Computed values

According to r2SCAN+rVV10, the 121Sb nuclear gamma resonance (NGR) spectrum of tetragonal BiLa7Sb2N2 (space group I4/mmm, No. 139) has a δ_IS (Sb, rel. to InSb) of 1.41 mm/s, a quadrupolar coupling constant at the Sb nucleus of 2.81 mm/s, a V_zz(Sb) of -6.41 ×10²¹ V/m² and an asymmetry parameter of the electric field gradient at Sb of 0.00. At the DFT (r2SCAN) level, the 121Sb nuclear gamma resonance (NGR) spectrum of orthorhombic Pb2LiSbS4 (space group Imma, No. 74) shows a δ_IS (Sb, rel. to InSb) of -8.03 mm/s, a quadrupolar coupling constant at the Sb nucleus of 3.42 mm/s, a V_zz(Sb) of -7.80 ×10²¹ V/m² and an asymmetry parameter of the electric field gradient at Sb of 0.03. According to DFT (r2SCAN), the 121Sb nuclear gamma resonance (NGR) spectrum of orthorhombic Pt6Pd2La2Sb (space group Amm2, No. 38) has a δ_IS (Sb, rel. to InSb) of 2.41 mm/s, a quadrupolar coupling constant at the Sb nucleus of -1.94 mm/s, a V_zz(Sb) of 4.43 ×10²¹ V/m² and an asymmetry parameter of the electric field gradient at Sb of 0.38. At the r2SCAN+rVV10 level, the 121Sb nuclear gamma resonance (NGR) spectrum of rhombohedral TlSbTeSe (space group R3m, No. 160) shows a δ_IS (Sb, rel. to InSb) of -7.19 mm/s, a quadrupolar coupling constant at the Sb nucleus of 0.44 mm/s, a V_zz(Sb) of -1.01 ×10²¹ V/m² and an asymmetry parameter of the electric field gradient at Sb of 0.00.